DFT results

Within PET-OMAD-S (machine-learned potential), delta-AuSn (P6<sub>3</sub>/mmc, #194) is found to have a volume of the conventional unit cell of 89.96 Å³ and a number of formula units Z of 2.

Within r2SCAN, cubic Cu (copper) (Fm-3m, #225) is found to have a volume of the conventional unit cell (4 atoms) of 45.78 Å³.

tetragonal TaGe<sub>2</sub> (tantalum digermanide) (I4/mmm, #139) was studied in PBE, where its volume of the conventional unit cell equals 98.74 Å³, its number of formula units Z equals 2 and its volume per atom equals 16.46 Å³.

Lu2AgSn (Fm-3m) was studied in r²SCAN-L, where its volume of the conventional unit cell equals 379.8 Å³ and its number of formula units Z equals 4.

trigonal GaS (gallium(II) sulfide) (P-3m1, #164) was studied in r²SCAN+D3(BJ), where its volume of the conventional unit cell (4 atoms) equals 86.40 Å³.

PtCoO2 (R-3m) was studied in PBEsol, where its volume of the conventional unit cell (hexagonal axes, 12 atoms) equals 121.1 Å³.

orthorhombic VFeGe (Ima2, #46) was studied in r2SCAN, where its volume of the conventional unit cell (Z = 12) equals 476.3 Å³ and its volume per atom equals 13.23 Å³.

Within r2SCAN, orthorhombic Zr<sub>11</sub>Ni<sub>4</sub>Zn<sub>9</sub> (Cmmm, #65) is found to have a volume of the conventional unit cell of 838.6 Å³ and a number of atoms in the cell of 48.

Within r2SCAN, monoclinic Cu<sub>2</sub>Al<sub>5</sub> (C2/m, #12) is found to have a volume of the conventional unit cell of 203.4 Å³ and a number of atoms in the cell of 14.

Within MACE-MPA-0 (machine-learned potential), monoclinic Sc<sub>2</sub>Ge<sub>2</sub>O<sub>7</sub> (scandium pyrogermanate) (C2/c, #15) is found to have a volume of the conventional unit cell (Z = 4) of 565.2 Å³.

Within PBEsol, tetragonal Ti<sub>3</sub>Rh<sub>4</sub>Pd (P4/mmm, #123) is found to have a volume of the conventional unit cell (8 atoms) of 114.8 Å³ and a volume per atom of 14.36 Å³.

Within r2SCAN, alpha-tin monoxide is found to have a volume of the conventional unit cell of 71.60 Å³ and a number of formula units Z of 2.

Within r2SCAN, triclinic potassium gadolinium molybdate is found to have a volume of the conventional unit cell (24 atoms) of 346.1 Å³.

Li3La5Bi3FeV4O24 (P1) was studied in HSE06, where its volume of the conventional unit cell equals 484.4 Å³ and its number of atoms in the cell equals 40.

tetragonal WFe<sub>5</sub>B<sub>2</sub> (I4/mcm, #140) was studied in r2SCAN, where its volume of the conventional unit cell (32 atoms) equals 355.8 Å³.

Within PBEsol, CdNiO2 (P3m1) is found to have a volume of the conventional unit cell of 53.40 Å³, a number of formula units Z of 1 and a volume per atom of 13.35 Å³.

tetragonal MgGa<sub>2</sub>GeN<sub>4</sub> (I-42m, #121) was studied in LDA, where its volume of the conventional unit cell (16 atoms) equals 180.2 Å³.

Sc6C5N (C2/m) was studied in PET-OMat-S (machine-learned potential), where its volume of the conventional unit cell equals 303.9 Å³, its number of formula units Z equals 2 and its volume per atom equals 12.66 Å³.

monoclinic Sn<sub>2</sub>BrCl<sub>3</sub> (P2<sub>1</sub>/m, #11) was studied in r²SCAN+rVV10, where its volume of the conventional unit cell equals 322.7 Å³ and its number of formula units Z equals 2.

Li4GeCO6 (C2) was studied in PBEsol, where its volume of the conventional unit cell equals 234.4 Å³ and its number of atoms in the cell equals 24.

cubic Ag<sub>6</sub>Bi<sub>2</sub>SC<sub>4</sub>O<sub>16</sub> (Fd-3, #203) was studied in PBEsol, where its volume of the conventional unit cell (Z = 8) equals 3182 Å³.

orthorhombic Hf<sub>3</sub>N<sub>2</sub>O<sub>3</sub> (Cmcm, #63) was studied in PET-OMAD-S (machine-learned potential), where its volume of the conventional unit cell (32 atoms) equals 438.9 Å³.

Within LDA, cubic FeGaGe (F-43m, #216) is found to have a volume of the conventional unit cell (12 atoms) of 171.2 Å³.

tetragonal Ni<sub>2</sub>In<sub>2</sub>SnSb (P-4m2, #115) was studied in rVV10, where its volume of the conventional unit cell equals 128.2 Å³, its number of atoms in the cell equals 6 and its volume per atom equals 21.37 Å³.